{"compound": "SnIn", "space_group": "P4/mmm, No. 123", "method": "optPBE-vdW", "bulk resistivity × MFP, c direction [10⁻¹⁶ Ω m²]": 9.892}
{"compound": "Ni₂CaAs₂", "space_group": "P3̄m1, No. 164", "method": "r²SCAN", "bulk resistivity × MFP, c direction [10⁻¹⁶ Ω m²]": 21.91}
{"compound": "NiMg", "space_group": "R3̄m, No. 166", "method": "r²SCAN", "bulk resistivity × MFP, c direction [10⁻¹⁶ Ω m²]": 9.099}
{"compound": "Y2Al2Se", "space_group": "R-3m", "system": "on the lattice of Y2Ga2Se", "method": "PBEsol", "bulk resistivity × MFP, c direction [10⁻¹⁶ Ω m²]": 30.29}